First-principles data

DFT-PBEsol predicts that Ga7PSb6 (space group I-4m2) has a lowest optical phonon at the zone centre (negative if imaginary) of 36.60 cm⁻¹, a mean lattice thermal conductivity at 300 K of 14.57 W/(m K), a lattice thermal conductivity across the c axis at 300 K of 16.64 W/(m K) and a mean lattice thermal conductivity at 300 K with a single isotope of each element of 14.83 W/(m K).
PET-OMat-S (machine-learned potential) predicts that Ta3C2As (space group P63/mmc) has a lowest optical phonon at the zone centre (negative if imaginary) of 57.05 cm⁻¹.
DFT-HSE06 gives intermetallic MgLaScCd (space group F-43m) (-1% [100] uniaxial strain) a lowest optical phonon at the zone centre (negative if imaginary) of 97.04 cm⁻¹.
PET-MAD-S 1.6 (machine-learned potential) gives Ca2FeCo3Si2P2 (space group C2) (+2.4% biaxial strain in the (001) plane) a lowest optical phonon at the zone centre (negative if imaginary) of 156.7 cm⁻¹.
DFT-r2SCAN gives BaHfIrAl (space group F-43m) a lowest optical phonon at the zone centre (negative if imaginary) of 91.75 cm⁻¹.
vdW-DF-C09 gives intermetallic IrCu2 (space group P-3m1) a lowest optical phonon at the zone centre (negative if imaginary) of 89.78 cm⁻¹.
DFT-PBEsol predicts that YSeO3F (space group P2_1/m) (-0.75% [100] uniaxial strain) has a lowest optical phonon at the zone centre (negative if imaginary) of 49.90 cm⁻¹, a mean electronic relative permittivity of 3.038 and a long-wavelength refractive index (mean over directions) of 1.743.
EAM (force field) gives TaPt (space group P4/nmm) (-3% biaxial strain in the (100) plane) a lowest optical phonon at the zone centre (negative if imaginary) of 85.62 cm⁻¹.
DFT-PBEsol predicts that BaPtAu4 (space group Cmmm) (at 2 GPa) has a lowest optical phonon at the zone centre (negative if imaginary) of 50.55 cm⁻¹.
DFT-r2SCAN gives the hafnium molybdenum tin sulfide HfMoSn2S8 (space group C2/m) a lowest optical phonon at the zone centre (negative if imaginary) of -85.65 cm⁻¹.
rVV10 gives ThSe2Cl2 (space group C2/m) a lowest optical phonon at the zone centre (negative if imaginary) of 36.75 cm⁻¹.
DFT-HSE06 predicts that In4P3As (space group P3m1) (+2.4% strain along the [0001] axis, no transverse cell relaxation) has a lowest optical phonon at the zone centre (negative if imaginary) of 43.09 cm⁻¹.
DFT-HSE06 predicts that ZrGa2 (space group P6/mmm) (+3% shear strain between [0001] and [11-20]) has a lowest optical phonon at the zone centre (negative if imaginary) of 12.24 cm⁻¹.
DFT-HSE06 predicts that Cd3ZnSe4 (space group R3m) has a lowest optical phonon at the zone centre (negative if imaginary) of 30.51 cm⁻¹.
DFT-r2SCAN predicts that the cesium lutetium scandium fluoride CsLuScF7 (space group Amm2) has a lowest optical phonon at the zone centre (negative if imaginary) of 56.42 cm⁻¹, a mean electronic relative permittivity of 2.347 and a long-wavelength refractive index (mean over directions) of 1.532.
DFT-r2SCAN predicts that the platinum zinc fluoride PtZnF6 (space group R-3) has a lowest optical phonon at the zone centre (negative if imaginary) of 143.1 cm⁻¹, a mean electronic relative permittivity of 3.021, a long-wavelength refractive index (mean over directions) of 1.738 and a birefringence (extraordinary less ordinary index) of 0.043.